First-principles data

According to our DFT code (r2SCAN), GaAs, doped with 10^18.1 cm⁻³ Mg, grown at 1000 °C with anion share 0.4 and 10^−4 bar of hydrogen, annealed at 600 °C has a log10 hole carrier concentration (cm-3) of 18.07, a log10 of the number of compensating elementary charges per cm³ of 12.66 and a supersaturation of the dopant of -0.740 eV.

According to VASP (PBEsol with hybrid band edges), GaSe, doped with 10^18 cm⁻³ Mg, grown at 800 °C with anion share 1 has a log10 hole carrier concentration (cm-3) of 15.18, an EA − EV of 0.225 eV and a log10 of the solubility limit in cm⁻³ of 16.84.

According to VASP (PBEsol), 10^17 cm⁻³ Al-doped 4H-SiC from growth at 1600 °C and anion share 1 has a log10 hole carrier concentration (cm-3) of 16.73, a log10 of the number of compensating elementary charges per cm³ of 12.16 and a supersaturation of the dopant of -1.61 eV.

According to HSE (33% exact exchange) defect energies in mass action, Li-doped SnSe (10^19.75 cm⁻³) grown at 500 °C with an anion share of 1 has a log10 hole carrier concentration (cm-3) of 19.76, a log10 of the solubility limit in cm⁻³ of 19.19 and a supersaturation of the dopant of 0.159 eV.